Simulation summary

LaCoN2 (I-42d) by r²SCAN → largest atomic moment 1.44 μB, magnetisation 0.00 T, size of the spin polarisation at Fermi level 0.00 %, lead of parallel spins over the best other order -136 meV per magnetic atom